Within r²SCAN+U, ZnCoTiP$_{3}$O$_{12}$ [R3c, No. 161] is found to have a magnetic moment of 0.0 μB/atom.
orthorhombic perovskite CoTbO$_{3}$ was studied in r²SCAN+U, where its bulk modulus equals 220 GPa.
Within r2SCAN meta-GGA, the (20-1) surface of Ba2BiIr3O12 [C2/m] (ending in half a plane of Bi over Ba) is found to have a work function of 4.1 eV.
kappa-phase Mo$_{4}$Hf$_{9}$As was studied in r2SCAN meta-GGA, where its nearest neighbours (Mo–Mo) equals 2.71 Å, its nearest neighbours (Hf–As) equals 2.72 Å and its nearest neighbours (Hf–Mo) equals 2.85 Å.
AlInZn$_{2}$La (101) [I$\bar{4}$m2, No. 119] (half a plane of La termination above In) was studied in r2SCAN meta-GGA, where its work function equals 3.2 eV.
Within r2SCAN meta-GGA, the 121Sb Mössbauer spectrum of Sc4C2SbSe [P-6m2] is found to have an isomer shift against InSb (Sb) of -0.58 mm/s, a quadrupole coupling (Sb) of 15.19 mm/s, a field gradient Vzz (Sb) of -34.6 ×10²¹ V/m² and a field gradient's asymmetry (Sb) of 0.00.
Within r²SCAN+rVV10, C$_{13}$H$_{15}$Cl$_{4}$NO$_{4}$ [P2$_{1}$, No. 4] is found to have an electron density of states mass of 15 m_e, an effective density of conduction states at 300 K of 1.4e+21 per cm³, a distance to the next conduction band of 0.00 eV, a hole mass of 31 m_e, a hole density of states mass of 15 m_e and an effective density of valence states at 300 K of 1.5e+21 per cm³.
TmNa$_{2}$SbS$_{4}$ [P2/m, No. 10] was studied in HSE06 hybrid DFT (remark: 4f levels left out), where its calculated band gap equals 2.1 eV.
Within r2SCAN meta-GGA, Ba6AuAs [P-31c] is found to have a magnetic moment of 0.0 μB/atom.
Within r²SCAN with HSE06 band edges, F incorporated on the O sublattice (FO) in Li$_{2}$O$_{2}$ [C2/m, No. 12] (remark: further charges may be stable) is found to have a zero phonon line (electron capture at charge 0) of 2.30 eV, a relaxation energy (electron capture at charge 0) of 1.16 eV, a mean phonon energy (electron capture at charge 0) of 67 meV, a lower bound on the Huang Rhys factor (electron capture at charge 0) of 17.2, a classical barrier to nonradiative capture (electron capture at charge 0) of 0.28 eV and an emission peak if radiative (electron capture at charge 0) of 1.14 eV.
Within r²SCAN + SOC, V2Ni3Ga [Cmmm] is found to have a spin magnetisation of 0.69 T.
Hg$_{3}$SbBr$_{3}$ [Pm, No. 6] was studied in r²SCAN+rVV10, where its energy above hull equals 78 meV/atom, its cohesive energy equals 1.71 eV/atom, its density equals 6.80 g/cm³ and its formation energy with spin-orbit coupling equals -0.353 eV/atom.
Within r2SCAN meta-GGA, Zn$_{3}$HgS$_{4}$ [P$\bar{4}$3m, No. 215] is found to have a highest polar longitudinal frequency of 322 cm-1.
Within r2SCAN meta-GGA, Fe3Pt5 [Cmmm] is found to have a mean Bader basin volume (Fe) of 9.9 Å³ and a mean Bader basin volume (Pt) of 17.0 Å³.
Within r2SCAN meta-GGA, SnZrAgS$_{4}$ [Imma, No. 74] is found to have a mean Bader charge (Ag) of 0.50 e, a mean Bader charge (Zr) of 2.15 e, a mean Bader charge (Sn) of 1.45 e and a mean Bader charge (S) of -1.02 e.
Pd$_{3}$NiCaO$_{8}$ [R$\bar{3}$m, No. 166] was studied in r²SCAN+U, where its magnetic moment equals 0.0 μB/atom.